{"compound": "rock-salt NaBr", "space_group": "Fm-3m", "method": "optB88-vdW", "cell volume [Å³]": 213.5, "number of formula units Z": 4}
{"compound": "RbZnSb", "space_group": "P63/mmc", "method": "PET-MAD-S 1.6 (machine-learned potential)", "cell volume (Z = 2) [Å³]": 200.4}